crystal & symmetry & system & method & remark & result \\
\hline
MgGa$_2$O$_4$ (magnesium gallate) & P4$_1$22, #91 & V$_\text{Mg}$ center, at the chemical potential limit most favorable to the defect & r2SCAN with HSE06 band edges & - & E$_f$(q = +2, E$_F$ = E$_{VBM}$) 2.96 eV; E$_f$(q = -1, E$_F$ = E$_{VBM}$) 5.50 eV; E$_f$(q = -2, E$_F$ = E$_{VBM}$) 7.84 eV \\
Cu$_2$Al$_2$Te$_3$S & C2, #5 & Cu$_\text{Al}$ center, at the chemical potential limit most favorable to the defect & r2SCAN+rVV10 with HSE06 band edges & further charges may be stable & E$_f$(q = -1, E$_F$ = E$_{VBM}$) 1.27 eV; E$_f$(q = -2, E$_F$ = E$_{VBM}$) 2.42 eV \\
Y$_2$ScN$_3$ & P-3m1, #164 & V$_\text{N}$ center, Wyckoff 2d, x = 1/3, y = 2/3, z = 0.85, chemical potentials most favourable to this defect & r2SCAN with HSE06 band edges & further charges may be stable; Its formation energy is below zero at every Fermi level, so either the crystal takes up this defect in bulk, or a competing phase that would limit it isn't listed & E$_f$(q = +3, E$_F$ = E$_{VBM}$) -3.03 eV; E$_f$(q = +2, E$_F$ = E$_{VBM}$) -2.75 eV \\
Ba3NF3 & P21/m & N vacancy, in equilibrium with the phases into which the crystal would decompose & r2SCAN with HSE06 band edges & further charges may be stable & E$_f$(q = +3, E$_F$ = E$_{VBM}$) -1.79 eV; E$_f$(q = +2, E$_F$ = E$_{VBM}$) -1.75 eV; E$_f$(q = +1, E$_F$ = E$_{VBM}$) -0.26 eV \\
Cd$_3$SeS$_2$ & Fdd2, #43 & Se$_\text{i}$ center, at the chemical potential limit most favorable to the defect & r2SCAN+rVV10 with HSE06 band edges & - & E$_f$(q = +2, E$_F$ = E$_{VBM}$) 0.78 eV; E$_f$(q = +1, E$_F$ = E$_{VBM}$) 1.17 eV; E$_f$(q = 0, E$_F$ = E$_{VBM}$) 1.70 eV; E$_f$(q = -1, E$_F$ = E$_{VBM}$) 4.57 eV \\
Ag$_2$BeSnS$_4$ & I-4, #82 & Sn$_\text{Be}$ center, at the chemical potential limit most favorable to the defect & r2SCAN with HSE06 band edges & further charges may be stable & E$_f$(q = +2, E$_F$ = E$_{VBM}$) -0.93 eV; E$_f$(q = +1, E$_F$ = E$_{VBM}$) 0.28 eV; E$_f$(q = 0, E$_F$ = E$_{VBM}$) 1.44 eV \\
CaBi$_2$O$_4$ & C2/c, #15 & V$_\text{Bi}$ center, at (0.08, 0.26, 0.99), Wyckoff 8f, defect E$_{form}$ minimized over allowed chemical potentials & r2SCAN with HSE06 band edges & further charges may be stable & E$_f$(q = +2, E$_F$ = E$_{VBM}$) 1.92 eV; E$_f$(q = +1, E$_F$ = E$_{VBM}$) 2.76 eV; E$_f$(q = 0, E$_F$ = E$_{VBM}$) 3.96 eV; E$_f$(q = -1, E$_F$ = E$_{VBM}$) 5.30 eV; E$_f$(q = -2, E$_F$ = E$_{VBM}$) 6.72 eV; E$_f$(q = -3, E$_F$ = E$_{VBM}$) 8.47 eV \\
BeP$_2$ (beryllium diphosphide) & C2/c, #15 & Ge$_\text{P}$ center, site 4e, (x, y, z) = (0, 0.56, 0.25), μ limit with the lowest defect E$_{form}$ & r2SCAN with HSE06 band edges & - & E$_f$(q = 0, E$_F$ = E$_{VBM}$) 1.56 eV; E$_f$(q = -1, E$_F$ = E$_{VBM}$) 1.82 eV \\
K$_2$LiGaF$_6$ & Fm-3m, #225 & H$_\text{i}$ center, at the chemical potential limit most favorable to the defect & r2SCAN with HSE06 band edges & - & E$_f$(q = +1, E$_F$ = E$_{VBM}$) -3.04 eV; E$_f$(q = -1, E$_F$ = E$_{VBM}$) 9.82 eV \\
Ga(IO$_3$)$_3$ (gallium iodate) & P6$_3$, #173 & F$_\text{O}$ center, equilibrated with the material's decomposition phases, lattice site 6c (0.05, 0.22, 0.89) & r2SCAN with HSE06 band edges & - & E$_f$(q = +1, E$_F$ = E$_{VBM}$) -1.42 eV; E$_f$(q = 0, E$_F$ = E$_{VBM}$) 1.55 eV; E$_f$(q = -1, E$_F$ = E$_{VBM}$) 4.09 eV \\
Cu$_2$O$_3$ (copper(III) oxide) & Fdd2, #43 & O$_\text{i}$ center, assuming phase equilibrium with the bulk decomposition products & r2SCAN with HSE06 band edges & - & E$_f$(q = +2, E$_F$ = E$_{VBM}$) 1.41 eV; E$_f$(q = +1, E$_F$ = E$_{VBM}$) 1.24 eV; E$_f$(q = 0, E$_F$ = E$_{VBM}$) 1.71 eV \\
CuBSe$_2$ & Pna2$_1$, #33 & Cr$_\text{Cu}$ center, at the chemical potential limit most favorable to the defect & r2SCAN with HSE06 band edges & further charges may be stable & E$_f$(q = +2, E$_F$ = E$_{VBM}$) 2.33 eV; E$_f$(q = +1, E$_F$ = E$_{VBM}$) 1.68 eV; E$_f$(q = 0, E$_F$ = E$_{VBM}$) 2.35 eV \\
Ag$_2$MgGeO$_4$ & I-4, #82 & Co$_\text{Mg}$ center, assuming phase equilibrium with the bulk decomposition products & r2SCAN with HSE06 band edges & further charges may be stable & E$_f$(q = +1, E$_F$ = E$_{VBM}$) -0.24 eV; E$_f$(q = 0, E$_F$ = E$_{VBM}$) 1.16 eV \\
K$_2$AgAs$_3$Se$_6$ & P2$_1$/c, #14 & N$_\text{Se}$ center, site 4e, (x, y, z) = (0.22, 0.09, 0.92), μ limit with the lowest defect E$_{form}$ & r2SCAN+rVV10 with HSE06 band edges & - & E$_f$(q = +1, E$_F$ = E$_{VBM}$) 3.15 eV; E$_f$(q = 0, E$_F$ = E$_{VBM}$) 2.81 eV; E$_f$(q = -1, E$_F$ = E$_{VBM}$) 3.42 eV \\
MgCd$_2$ZnSe$_4$ & I-4, #82 & Zn$_\text{Mg}$ center, at the chemical potential limit most favorable to the defect & r2SCAN+rVV10 with HSE06 band edges & - & E$_f$(q = +2, E$_F$ = E$_{VBM}$) 0.69 eV; E$_f$(q = 0, E$_F$ = E$_{VBM}$) -0.01 eV \\
skutterudite cobalt triphosphide & - & Se$_\text{P}$ center, at the chemical potential limit most favorable to the defect & r2SCAN with HSE06 band edges & further charges may be stable & E$_f$(q = +1, E$_F$ = E$_{VBM}$) 1.07 eV; E$_f$(q = -1, E$_F$ = E$_{VBM}$) 1.30 eV \\
SrMgP$_3$O$_2$N$_5$ & P2$_1$/c, #14 & V$_\text{O}$ center, site 4e, (x, y, z) = (0.28, 0.55, 0.45), μ limit with the lowest defect E$_{form}$ & r2SCAN with HSE06 band edges & further charges may be stable & E$_f$(q = +2, E$_F$ = E$_{VBM}$) -1.47 eV; E$_f$(q = +1, E$_F$ = E$_{VBM}$) -0.07 eV; E$_f$(q = 0, E$_F$ = E$_{VBM}$) 1.35 eV \\
TeSe & P1 & I on Se's site, site 1a at 0.5 0.23 0.68, in the growth that favours it most & r2SCAN+rVV10 with HSE06 band edges & - & E$_f$(q = +1, E$_F$ = E$_{VBM}$) 1.03 eV; E$_f$(q = -1, E$_F$ = E$_{VBM}$) 2.71 eV \\
Bi$_2$OS$_2$ & P4/nmm, #129 & Bi$_\text{S}$ center, 2c site (0.25, 0.25, 0.39), most favorable growth conditions for this defect & r2SCAN+rVV10 with HSE06 band edges & further charges may be stable & E$_f$(q = 0, E$_F$ = E$_{VBM}$) 2.11 eV; E$_f$(q = -1, E$_F$ = E$_{VBM}$) 2.77 eV \\
double perovskite strontium zinc tungstate & P2$_1$/c, #14 & Zn$_\text{Sr}$ center, at the chemical potential limit most favorable to the defect & r2SCAN with HSE06 band edges & further charges may be stable; The perfect crystal gains by a distortion that a defect or a carrier set off in another calculation, so it is probably unstable at 0 K, and these numbers are for the undistorted form & E$_f$(q = +2, E$_F$ = E$_{VBM}$) 0.47 eV; E$_f$(q = 0, E$_F$ = E$_{VBM}$) 1.76 eV \\
C$_{16}$H$_{13}$ClO$_2$S & P-1, #2 & F$_\text{O}$ center, chemical potentials from equilibrium with the compound's decomposition products, position 2i, (x, y, z) = (0.31, 0.68, 0.3) & r2SCAN+rVV10 with HSE06 band edges & - & E$_f$(q = +1, E$_F$ = E$_{VBM}$) -0.09 eV; E$_f$(q = 0, E$_F$ = E$_{VBM}$) 0.63 eV; E$_f$(q = -1, E$_F$ = E$_{VBM}$) 2.30 eV \\
ZnInAsTe & R3m, #160 & H$_\text{i}$ center, at the chemical potential limit most favorable to the defect & r2SCAN+rVV10 with HSE06 band edges & further charges may be stable & E$_f$(q = +1, E$_F$ = E$_{VBM}$) 1.24 eV; E$_f$(q = -1, E$_F$ = E$_{VBM}$) 3.10 eV \\
Mg$_3$HgSe$_4$ & P-43m, #215 & Se$_\text{i}$ center, at the chemical potential limit most favorable to the defect & r2SCAN+rVV10 with HSE06 band edges & - & E$_f$(q = +4, E$_F$ = E$_{VBM}$) 1.12 eV; E$_f$(q = +3, E$_F$ = E$_{VBM}$) 0.92 eV; E$_f$(q = +2, E$_F$ = E$_{VBM}$) 0.59 eV; E$_f$(q = +1, E$_F$ = E$_{VBM}$) 0.97 eV; E$_f$(q = 0, E$_F$ = E$_{VBM}$) 1.50 eV; E$_f$(q = -1, E$_F$ = E$_{VBM}$) 4.41 eV \\
marcasite-type iron diselenide & Pnnm, #58 & As$_\text{Se}$ center, at the chemical potential limit most favorable to the defect & r2SCAN with HSE06 band edges & further charges may be stable & E$_f$(q = 0, E$_F$ = E$_{VBM}$) 0.84 eV; E$_f$(q = -1, E$_F$ = E$_{VBM}$) 1.48 eV \\